Computed values

1. WTa2Ti [P4/mmm]: AM05 calculated band gap 0.00 eV
2. Al2Ge2O7 [C2/m]: DFT (r2SCAN) calculated band gap 4.58 eV
3. VTa2TiC3 [R3m]: DFT (r2SCAN) calculated band gap 0.00 eV
4. B3N2P [I-4m2], at 9 GPa: DSH calculated band gap 2.24 eV